Q: What does PBEsol give for Zr2Ta3C5 [R-3m]?
A: The elastic stiffness constant C33 is 539.6 GPa, the elastic stiffness constant C44 is 241.5 GPa and the ν (Hill average) is 0.214.

Q: What does HSE06 give for Ba2Y2AgAuSe2Te4 [Amm2]?
A: The calculated smallest valence-to-conduction band gap at the same k-point is 1.912 eV and the directional harmonic mean hole mass ⟨1/mh*⟩⁻¹ is 0.321 mₑ.

Q: What does HSE06+D3 give for MnPo [F-43m]?
A: The cell volume per atom is 33.3 Å³ per atom.

Task: estimate the r2SCAN result for ordered Hg0.2Mg0.8S [I-4].
Answer: enthalpy of formation -1.36 eV/atom

Q: What does r2SCAN+U give for LiNp4O12 [P-1]?
A: The lithium electric field gradient (Vzz) is 0.32 ×10²¹ V/m², the EFG asymmetry (Li) is 0.34, the magnitude of e²qQ/h at the Li site is 0.305 MHz and the highest nuclear quadrupole resonance frequency of lithium is 0.156 MHz.

Q: What does r2SCAN give for Sr6Cr9O2S22 [R-3]?
A: The nearest-neighbour Cr–O distance is 1.70 Å, the dNN(S–S) is 2.09 Å, the nearest-neighbour Cr–S distance is 2.13 Å and the nearest-neighbour Sr–O distance is 2.66 Å.

Q: What does CHGNet 0.3.0+D3(BJ) (machine-learned potential) give for N [P4_2/mnm] (under 3 GPa pressure)?
A: The min. optical phonon freq. at Γ (imag. as negative) is -184.2 cm-1.

Task: estimate the r2SCAN result for CuMgZnF6 [P42nm].
Answer: calculated electronic band gap 1.12 eV